formula & symmetry & functional & orbital magnetic moment of molybdenum with spins along the a axis [μB] & orbital magnetic moment of manganese with spins along the a axis [μB] & orbital magnetic moment of rhodium with spins along the a axis [μB] \\
\hline
RhMnMoGe & F$\bar{4}$3m, #216 & r2SCAN with spin–orbit coupling & 0.007 & 0.018 & -0.006 \\